Calculated properties

Y2Mn2Co15 [#166] / DFT-r2SCAN / conventional cell volume (hexagonal axes, Z = 3): 733.6 Å³ / volume per atom: 12.87 Å³
LaZr4SbN2 [Cmcm] / DFT-r2SCAN / volume of the unit cell (Z = 4): 635.8 Å³ / volume per atom: 19.87 Å³